* RbInBr2 (R-3m): AFQMC on cohesion (against r2SCAN+rVV10) correction by AFQMC to the cohesive energy 0.02 eV per atom